C₁₀H₁₃BrO₂ (space group No. 4) was studied in r²SCAN+rVV10, where its mean Bader basin volume (C) equals 8.3 Å³, its mean Bader basin volume (H) equals 6.3 Å³, its mean Bader basin volume (O) equals 16.0 Å³ and its mean Bader basin volume (Br) equals 35.9 Å³.

Tl2AuF8 (space group C2/m) was studied in r2SCAN, where its mean Bader basin volume (Tl) equals 14.2 Å³, its mean Bader basin volume (Au) equals 22.5 Å³ and its mean Bader basin volume (F) equals 13.2 Å³.

C₅H₄ClN₃O₂ (space group No. 62) was studied in r²SCAN+rVV10, where its mean Bader basin volume (C) equals 8.8 Å³, its mean Bader basin volume (H) equals 4.2 Å³, its mean Bader basin volume (O) equals 15.3 Å³, its mean Bader basin volume (N) equals 12.2 Å³ and its mean Bader basin volume (Cl) equals 26.9 Å³.

Within r2SCAN, La3IrAu (space group Cmcm) is found to have a mean Bader basin volume (La) of 26.6 Å³, a mean Bader basin volume (Ir) of 34.2 Å³ and a mean Bader basin volume (Au) of 38.0 Å³.

Within r2SCAN, Ca₈Ag₂Sn intermetallic (space group No. 12) is found to have a mean Bader basin volume (Ca) of 20.8 Å³, a mean Bader basin volume (Ag) of 62.6 Å³ and a mean Bader basin volume (Sn) of 71.3 Å³.

Pt2AuGa (space group P4/mmm) was studied in r2SCAN, where its mean Bader basin volume (Pt) equals 17.5 Å³, its mean Bader basin volume (Au) equals 17.1 Å³ and its mean Bader basin volume (Ga) equals 9.7 Å³.

Within r²SCAN+U, doubly ordered perovskite WNiYNaO₆ is found to have a mean Bader basin volume (Na) of 7.9 Å³, a mean Bader basin volume (Y) of 11.8 Å³, a mean Bader basin volume (Ni) of 8.8 Å³, a mean Bader basin volume (W) of 8.6 Å³ and a mean Bader basin volume (O) of 12.7 Å³.

Within r2SCAN, Ga₃Al₄ intermetallic (space group No. 71) is found to have a mean Bader basin volume (Ga) of 19.1 Å³ and a mean Bader basin volume (Al) of 14.4 Å³.

Within r2SCAN, Rh₄Y₂Ge₃Sb (space group No. 115) is found to have a mean Bader basin volume (Y) of 15.7 Å³, a mean Bader basin volume (Rh) of 20.4 Å³, a mean Bader basin volume (Ge) of 16.6 Å³ and a mean Bader basin volume (Sb) of 20.1 Å³.

Ca₃LaZn₄ intermetallic (space group No. 123) was studied in r2SCAN, where its mean Bader basin volume (Ca) equals 15.5 Å³, its mean Bader basin volume (La) equals 25.7 Å³ and its mean Bader basin volume (Zn) equals 31.9 Å³.

Within r²SCAN+rVV10, MoW₃Te₂Se₆ (space group No. 187) is found to have a mean Bader basin volume (W) of 14.5 Å³, a mean Bader basin volume (Mo) of 15.3 Å³, a mean Bader basin volume (Te) of 28.0 Å³ and a mean Bader basin volume (Se) of 24.5 Å³.

Y₅Mg₄Ag intermetallic (space group No. 123) was studied in r2SCAN, where its mean Bader basin volume (Y) equals 22.4 Å³, its mean Bader basin volume (Mg) equals 30.4 Å³ and its mean Bader basin volume (Ag) equals 34.8 Å³.

the thulium ruthenium silicide TmRuSi (space group No. 62) was studied in r2SCAN, where its mean Bader basin volume (Tm) equals 14.6 Å³, its mean Bader basin volume (Ru) equals 20.8 Å³ and its mean Bader basin volume (Si) equals 16.3 Å³.

Within r2SCAN, FeRh₄Zn₂Ga intermetallic (space group No. 123) is found to have a mean Bader basin volume (Fe) of 10.1 Å³, a mean Bader basin volume (Rh) of 16.2 Å³, a mean Bader basin volume (Zn) of 10.3 Å³ and a mean Bader basin volume (Ga) of 10.9 Å³.

Within r2SCAN, the lanthanum hafnium nitride La₃HfN₄ (space group No. 31) is found to have a mean Bader basin volume (La) of 23.3 Å³, a mean Bader basin volume (Hf) of 13.6 Å³ and a mean Bader basin volume (N) of 18.7 Å³.

Within r2SCAN, VMnIr₆ intermetallic (space group No. 123) is found to have a mean Bader basin volume (V) of 8.4 Å³, a mean Bader basin volume (Mn) of 9.0 Å³ and a mean Bader basin volume (Ir) of 15.6 Å³.

the hafnium gold carbide Hf₃AuC (space group No. 221) was studied in r2SCAN, where its mean Bader basin volume (Hf) equals 14.2 Å³, its mean Bader basin volume (Au) equals 31.2 Å³ and its mean Bader basin volume (C) equals 13.5 Å³.

Within r²SCAN+U, the tungsten oxide W₁₇O₄₇ (space group No. 10) is found to have a mean Bader basin volume (W) of 9.2 Å³ and a mean Bader basin volume (O) of 14.1 Å³.

the strontium bismuth telluride Sr₃BiTe₄ (space group No. 139) was studied in r²SCAN+rVV10, where its mean Bader basin volume (Sr) equals 20.6 Å³, its mean Bader basin volume (Bi) equals 31.9 Å³ and its mean Bader basin volume (Te) equals 49.2 Å³.

Within r2SCAN, Ba2HoReO6 (space group Fm-3m) is found to have a mean Bader basin volume (Ba) of 22.5 Å³, a mean Bader basin volume (Ho) of 12.4 Å³, a mean Bader basin volume (Re) of 10.0 Å³ and a mean Bader basin volume (O) of 13.1 Å³.

the thulium manganese silicide Tm₂Mn₃Si₅ (space group No. 128) was studied in r2SCAN, where its mean Bader basin volume (Tm) equals 14.4 Å³, its mean Bader basin volume (Mn) equals 12.2 Å³ and its mean Bader basin volume (Si) equals 17.0 Å³.

Within r²SCAN+rVV10, C₄H₁₀BClN₂O (space group No. 2) is found to have a mean Bader basin volume (C) of 9.1 Å³, a mean Bader basin volume (H) of 6.6 Å³, a mean Bader basin volume (B) of 2.6 Å³, a mean Bader basin volume (O) of 13.7 Å³, a mean Bader basin volume (N) of 15.2 Å³ and a mean Bader basin volume (Cl) of 28.0 Å³.

Within r2SCAN, ZrCu4Ge2 (space group P42/mnm) is found to have a mean Bader basin volume (Zr) of 14.9 Å³, a mean Bader basin volume (Cu) of 12.4 Å³ and a mean Bader basin volume (Ge) of 17.4 Å³.

CsLiAm2O4 (space group Cmcm) was studied in r2SCAN, where its mean Bader basin volume (Cs) equals 30.7 Å³, its mean Bader basin volume (Li) equals 2.9 Å³, its mean Bader basin volume (Am) equals 18.7 Å³ and its mean Bader basin volume (O) equals 15.0 Å³.

Ba₂LaCu₆ intermetallic (space group No. 191) was studied in r2SCAN, where its mean Bader basin volume (Ba) equals 26.5 Å³, its mean Bader basin volume (La) equals 24.7 Å³ and its mean Bader basin volume (Cu) equals 21.7 Å³.

the strontium indium tin nitride Sr₄InSnN₂ (space group No. 38) was studied in r²SCAN+rVV10, where its mean Bader basin volume (Sr) equals 20.1 Å³, its mean Bader basin volume (In) equals 38.1 Å³, its mean Bader basin volume (Sn) equals 42.2 Å³ and its mean Bader basin volume (N) equals 20.8 Å³.

Within r²SCAN+rVV10, C16H14Cl3N3O (space group P-1) is found to have a mean Bader basin volume (C) of 10.0 Å³, a mean Bader basin volume (H) of 5.1 Å³, a mean Bader basin volume (O) of 20.6 Å³, a mean Bader basin volume (N) of 13.2 Å³ and a mean Bader basin volume (Cl) of 31.3 Å³.

Within r2SCAN, the lithium scandium plutonium selenide Li₂ScPuSe₄ (space group No. 10) is found to have a mean Bader basin volume (Li) of 4.1 Å³, a mean Bader basin volume (Sc) of 11.1 Å³, a mean Bader basin volume (Pu) of 20.7 Å³ and a mean Bader basin volume (Se) of 35.1 Å³.

Within r2SCAN, AgIn₂Sn intermetallic (space group No. 164) is found to have a mean Bader basin volume (Ag) of 22.2 Å³, a mean Bader basin volume (In) of 25.9 Å³ and a mean Bader basin volume (Sn) of 29.1 Å³.

the silver selenide Ag₂Se (space group No. 63) was studied in r2SCAN, where its mean Bader basin volume (Ag) equals 17.5 Å³ and its mean Bader basin volume (Se) equals 22.7 Å³.

the lanthanum aluminum germanide La₃Al₂Ge₂ (space group No. 71) was studied in r2SCAN, where its mean Bader basin volume (La) equals 26.1 Å³, its mean Bader basin volume (Al) equals 18.7 Å³ and its mean Bader basin volume (Ge) equals 34.0 Å³.

Li₅AsS₄Br₂ (space group No. 38) was studied in r2SCAN, where its mean Bader basin volume (Li) equals 3.9 Å³, its mean Bader basin volume (As) equals 14.3 Å³, its mean Bader basin volume (S) equals 33.7 Å³ and its mean Bader basin volume (Br) equals 38.6 Å³.